Simulation summary

As2 Cd1 P2 Sn2 Zn1 in C2 by DFT-r2SCAN -> min. Sn–1NN distance 2.536 Å, maximum first-shell Sn–neighbour separation r_max 2.614 Å